DFT results

When InSc2YAs (P4/mmm, no. 123) is calculated with PBEsol, the volume of the conventional unit cell is 130.5 Å³, the number of atoms in the cell is 5 and the volume per atom is 26.10 Å³.